DFT results

| crystal | symmetry | system | theory | surface ionization energy [eV] |
|---|---|---|---|---|
| In2AlSb3 | I-4m2 | (100) surface, ending in In2AlSb3 over In2AlSb3, from the bulk band edges | HSE06 | 4.9 |